crystal & space group & system & functional & remark & result \\
\hline
VSi2O6 & C2/c & - & r2SCAN+U & - & mean combined spin moment of each V atom and the polarization it induces 1 Bohr magnetons \\
CuS2F & C2221 & at 300 K & r2SCAN+rVV10 & - & median free path ℓ of the phonons that carry heat 6.6 nm; median speed of heat-carrying phonons 2.3 km/s; median phonon lifetime (heat-carrying modes) 2.7 ps \\
Ta$_{6}$MnFe & I4/mmm, No. 139 & - & r2SCAN meta-GGA & - & maximum ρλ over the transport axes 24.5 ×10⁻¹⁶ Ω m² \\
HgCdO$_{2}$ & R$\bar{3}$m, No. 166 & F$_\text{O}$ center & r2SCAN with HSE06 band edges & further charges may be stable & (+/0) thermodynamic transition level above the valence band edge 1.63 eV; (+/0) thermodynamic transition level below the conduction band edge 0.29 eV \\
Ce$_{3}$TiSb$_{5}$ & P6$_{3}$/mcm, No. 193 & - & r2SCAN+rVV10 & - & maximum ρλ over the transport axes 54.6 ×10⁻¹⁶ Ω m²; degree of transport spin polarisation -20 % \\
Co$_{22}$B$_{6}$Sb & Fm$\bar{3}$m, No. 225 & - & r2SCAN meta-GGA & - & log-log slope of magnetic moment versus volume 0.76; bulk modulus under hydrostatic loading 234 GPa \\
α-quartz SiO2 & P3221 & Al on Si's site next to N on O's site & HSE06 hybrid DFT & - & pair binding energy (Fermi level in the middle of the gap, positive if bound) -0.33 eV; pair binding energy (Fermi level at the conduction band minimum, positive if bound) -2.04 eV; pair binding energy (neutral pair from neutral constituents, positive if bound) 1.60 eV \\
CaFe2O4-type strontium scandate & - & Sr$_\text{i}$ center & r2SCAN with HSE06 band edges & further charges may be stable & number of unpaired electrons (q = +2) 0.00; number of unpaired electrons (q = +1) 1; number of unpaired electrons (q = 0) 0.00 \\